MoTl2CsCl8 in P2/m, #10 by HSE06 → calculated smallest direct gap 0.48 eV
GdHTe in P-6m2 by HSE06 → calculated smallest direct gap 2.36 eV, calculated band-gap energy (incl. SOC) 2.25 eV
WNiCu2O5 in P-1, #2 by r²SCAN+U → calculated smallest direct gap 1.14 eV
Rb2ScNpTe4 in P2/m by r²SCAN+rVV10 → calculated smallest direct gap 0.67 eV
Pd2BaF11 in I4/mcm, #140 by HSE06 → calculated smallest direct gap 0.24 eV
VCrInF6 in P312, #149 by HSE06 → calculated smallest direct gap 2.44 eV
Sr2SiO4 (strontium orthosilicate) in Fddd, #70 by r²SCAN → calculated smallest direct gap 4.89 eV
CsRhCdH6 in P312 by HSE06 → calculated smallest direct gap 4.13 eV, calculated band-gap energy (incl. SOC) 3.34 eV
K3La2AcS6 in C2/m by HSE06 → calculated smallest direct gap 3.70 eV, calculated band-gap energy (incl. SOC) 3.51 eV, calculated SOC-corrected minimum direct gap 3.66 eV
Rb5SbS4Br2 in Amm2, #38 by HSE06 → calculated smallest direct gap 3.59 eV, calculated band-gap energy (incl. SOC) 3.49 eV, calculated SOC-corrected minimum direct gap 3.60 eV
AuIrS2 in R-3m by r²SCAN → calculated smallest direct gap 1.66 eV, calculated band-gap energy (incl. SOC) 1.31 eV
pyroxene NiCaGe2O6 by r²SCAN+U → calculated smallest direct gap 3.31 eV
MnHgCu9RbSb4S13 in C2, #5 by HSE06 → calculated smallest direct gap 2.12 eV, density 4.84 g/cm^3, decomposition energy ΔE_d (compound minus competing phases) 46 meV/atom
C3H9Cl3N2Si in P21/c, #14 by r²SCAN+rVV10 → calculated smallest direct gap 4.82 eV
MoBeF5 in C2/c, #15 by HSE06 → calculated smallest direct gap 4.40 eV
Rb2MgSiTe4 in I-42m by HSE06 → calculated smallest direct gap 2.18 eV, calculated band-gap energy (incl. SOC) 1.87 eV
RbSrSiO4H in P21, #4 by HSE06 → calculated smallest direct gap 5.74 eV, calculated band-gap energy (incl. SOC) 5.74 eV
Ag3TaTe4 in P-43m by HSE06 → calculated smallest direct gap 2.29 eV, calculated band-gap energy (incl. SOC) 1.75 eV, calculated SOC-corrected minimum direct gap 2.25 eV
BiGeTe3 in R-3 by HSE06 → calculated smallest direct gap 1.21 eV, density 6.05 g/cm^3, decomposition energy ΔE_d (compound minus competing phases) -31 meV/atom
NaB3H8 (sodium octahydrotriborate) in Pmn21, #31 by r²SCAN+rVV10 → calculated smallest direct gap 6.13 eV
BiAg2Cl5 in C2/c, #15 by HSE06 → calculated smallest direct gap 3.35 eV, calculated band-gap energy (incl. SOC) 2.47 eV, calculated SOC-corrected minimum direct gap 2.59 eV
K2NpTa3O12 in R-3m by HSE06 → calculated smallest direct gap 2.54 eV, calculated band-gap energy (incl. SOC) 2.25 eV, calculated SOC-corrected minimum direct gap 2.26 eV
AgSrP in P63/mmc, #194 by r²SCAN → calculated smallest direct gap 0.59 eV
AgBr2Cl in P21/m, #11 by HSE06 → calculated smallest direct gap 1.86 eV
TiNiZnO4 in Imma, #74 by HSE06 → calculated smallest direct gap 2.98 eV
Tl3UBr2Cl6 in C2/m by r²SCAN+rVV10 → calculated smallest direct gap 0.82 eV, calculated band-gap energy (incl. SOC) 0.54 eV
C19H14O3 in P-1 by HSE06 → calculated smallest direct gap 3.32 eV, calculated band-gap energy (incl. SOC) 3.19 eV
Er2LaK3S6 in C2/m, #12 by HSE06 (remark: 4f levels left out) → calculated smallest direct gap 3.68 eV
CoCuYRaO5 in P4/nmm, #129 by r²SCAN+U → calculated smallest direct gap 1.63 eV, calculated band-gap energy (incl. SOC) 1.21 eV
In2HgCs2Cl6 in P-1, #2 by r²SCAN+rVV10 → calculated smallest direct gap 3.38 eV, calculated band-gap energy (incl. SOC) 3.30 eV
Ba2YbB2O6Cl in P21/m, #11 by HSE06 → calculated smallest direct gap 4.69 eV
KBiC2O6 in P21, #4 by HSE06 → calculated smallest direct gap 5.70 eV